LaAuZn₂Ge (space group I4mm, tetragonal) by PET-OMat-S (machine-learned potential) -> unit cell volume 206.0 Å³, number of atoms in the cell 10
K₂CrCl₆ (space group I4/mmm, tetragonal) by r2SCAN+U -> unit cell volume 458.1 Å³, number of atoms in the cell 18
ZnCdGa₄Se₈ (space group C2, monoclinic) by PBEsol -> unit cell volume (28 atoms) 683.0 Å³
Ca2MgTe2S (space group Immm) by SevenNet-0 (machine-learned potential) -> unit cell volume (12 atoms) 338.3 Å³
GaBr₂I (space group C2/m, monoclinic) by rev-vdW-DF2 -> unit cell volume (16 atoms) 593.7 Å³
ordered Sn₀.₇Ge₀.₃ (space group I4/mmm, tetragonal) by r2SCAN -> unit cell volume (20 atoms) 514.2 Å³
NaHfPO₅ (space group C2/c, monoclinic) by r2SCAN (remark: doubtful: two programs disagree under PBEsol) -> unit cell volume (32 atoms) 399.8 Å³
Na4PuSb3Te8 (space group R-3m) by r2SCAN+rVV10 -> unit cell volume (hexagonal axes, Z = 3) 1512 Å³
GaAlNAs (space group P3m1) by SevenNet-0 (machine-learned potential) -> unit cell volume (4 atoms) 68.68 Å³, volume per atom 17.17 Å³
KRb₄CuO₂Se (space group P4/mmm, tetragonal) by HSE06 -> unit cell volume (Z = 1) 278.9 Å³
Mn5Al (space group P2/m) by r2SCAN -> unit cell volume (6 atoms) 85.44 Å³
Ag₂InH₅ (space group Cmcm, orthorhombic) by PBEsol -> unit cell volume 367.7 Å³, number of atoms in the cell 32
HfTiO4 (space group Cm) by PBE -> unit cell volume 326.6 Å³, number of atoms in the cell 24
MgCdZn₂S₄ (space group Amm2, orthorhombic) by PET-OMAD-S (machine-learned potential) -> unit cell volume 359.0 Å³, number of formula units Z 2
LiAgGa₂S₄ (space group I-42m, tetragonal) by BEEF-vdW -> unit cell volume (Z = 2) 341.5 Å³
TbPdGe (space group Pnma, orthorhombic) by r2SCAN -> unit cell volume 234.2 Å³, number of formula units Z 4